Computed values

When ordered Na0.5Li0.5O4Cl (Amm2) is calculated with HSE03, the calculated min. direct gap is 7.384 eV.
When a 2D slab of PbHgTe2 (bilayer, one layer rotated by 180°, Te directly above Te) is calculated with r2SCAN+rVV10, the calculated min. direct gap is 0.622 eV.